First-principles data

[DFT (r2SCAN)] PtGaGe (space group F-43m): volume of the unit cell (Z = 4) = 212.5 Å³
[DFT (r2SCAN)] SrTi3Ag5 (space group Pmma): volume of the unit cell (36 atoms) = 727.2 Å³
[DFT (r2SCAN)] LaInCu2O4 (space group P2/m): volume of the unit cell (8 atoms) = 127.3 Å³
[DFT (PBE)] CsMn4As3 (space group P4/mmm): volume of the unit cell = 180.2 Å³, number of formula units Z = 1
[PET-MAD-S 1.6 (machine-learned potential)] CuSbS2 (copper antimony disulfide) (space group C2/m): volume of the unit cell = 151.2 Å³, number of formula units Z = 2
[DFT (PBE)] ZrNiSi2 (space group Pmn2_1): volume of the unit cell (8 atoms) = 116.1 Å³
[DFT (r2SCAN)] LaNi5Ge2 (space group Immm): volume of the unit cell (16 atoms) = 232.6 Å³
[DFT (r2SCAN)] Ca3Ga2Si4 (space group P-62m): volume of the unit cell (Z = 1) = 188.6 Å³
[DFT (r2SCAN)] MnPdGe2 (space group Cmc2_1): volume of the unit cell (160 atoms) = 2765 Å³, volume per atom = 17.28 Å³
[rigid-ion Morse (force field)] SnGe3O8 (space group C2/m): volume of the unit cell = 240.0 Å³, number of formula units Z = 2
[DFT (r2SCAN)] bcc iron: volume of the unit cell (2 atoms) = 23.83 Å³
[r²SCAN+rVV10] Cu3SeS5 (space group P2/m): volume of the unit cell = 300.6 Å³, number of formula units Z = 2
[r²SCAN+rVV10] Sn3S5Te (space group P31m): volume of the unit cell (Z = 1) = 225.2 Å³
[DFT (r2SCAN)] BaSr2CaMg4Co4Ga8 (space group I4/mmm): volume of the unit cell = 820.5 Å³, number of formula units Z = 2
[DFT (PBEsol)] WVO4 (space group Pmn21): volume of the unit cell = 125.1 Å³, number of formula units Z = 2
[GFN1-xTB (tight binding)] B2 lead selenide: volume of the unit cell (Z = 1) = 45.44 Å³